Computed values

ZrNi4P2 in P42/mnm, #136 by r2SCAN => isochoric heat capacity (50 K) 25.9 J/(mol K), isochoric heat capacity (100 K) 82.6 J/(mol K), isochoric heat capacity (200 K) 137.2 J/(mol K), isochoric heat capacity (298 K) 155.4 J/(mol K), isochoric heat capacity (600 K) 169.4 J/(mol K), isochoric heat capacity (1000 K) 172.9 J/(mol K)
Tm3Cu4Ge4 in Immm, #71 by PET-OMat, by thermodynamic integration => melting point by a universal potential 1484 K, heat of fusion by a universal potential 323 kJ/mol, change of volume on melting by a universal potential 10.0 %